Calculated properties

At the r²SCAN+rVV10 level, Si–O–Na glass (21.5 at.% Si, 54.8 at.% O and 23.7 at.% Na) (remark: a learned potential made the glass; the cells have voids; this method failed its lab check; its conductivities tend to be low) shows a Allen-Feldman thermal conductivity (100 K) of 0.412 W/(m K), a Allen-Feldman thermal conductivity (150 K) of 0.530 W/(m K), a Allen-Feldman thermal conductivity (200 K) of 0.604 W/(m K), a Allen-Feldman thermal conductivity (250 K) of 0.653 W/(m K), a Allen-Feldman thermal conductivity (400 K) of 0.739 W/(m K) and a Allen-Feldman thermal conductivity (500 K) of 0.769 W/(m K).
At the r²SCAN+rVV10 level, GeTeS glass (atomic ratio Ge:Te:S = 7:38:55) (remark: a learned potential made the glass; this method failed its lab check; its conductivities tend to be low) shows a Allen-Feldman thermal conductivity (600 K) of 0.145 W/(m K).
At the r²SCAN+rVV10 level, GeSeS glass (atomic ratio Ge:Se:S = 16:54:30) (remark: a learned potential made the glass; this method failed its lab check; its conductivities tend to be low) shows a Allen-Feldman thermal conductivity (100 K) of 0.109 W/(m K), a Allen-Feldman thermal conductivity (150 K) of 0.115 W/(m K), a Allen-Feldman thermal conductivity (200 K) of 0.117 W/(m K), a Allen-Feldman thermal conductivity (250 K) of 0.119 W/(m K), a Allen-Feldman thermal conductivity (400 K) of 0.120 W/(m K) and a Allen-Feldman thermal conductivity (500 K) of 0.121 W/(m K).